Computed values

At the HSE06 level, YMgSi<sub>2</sub>O<sub>5</sub>N (space group C2, #5) shows a theoretical bandgap energy of 6.48 eV.

According to r²SCAN, Hf<sub>3</sub>Au<sub>4</sub>Sn<sub>4</sub> (space group I-42m, #121) has a theoretical bandgap energy of 0.48 eV.